With r²SCAN, we obtain for orthorhombic Zr₂HfN₄ [#63] a bulk modulus of 238 GPa.

Calculations on the (101) surface of Pt2AuAl [P4/mmm] (ending in half a plane of Au over Pt) with r²SCAN yield a work function of 4.99 eV.